DFT results

formula & symmetry & system & theory & mean discharge potential against zinc with a lower cut-off of 0.05 V [V] & gravimetric Zn capacity (0.05 V lower cut-off) [mAh/g] & relative volume change upon reaction with zinc down to 0.05 V [%] \\
\hline
Mn1 Ni2 & I4$_1$/amd, No. 141 & metal: Zn, role: anode & DFT (r2SCAN) & 0.07 & 3733 & 477 \\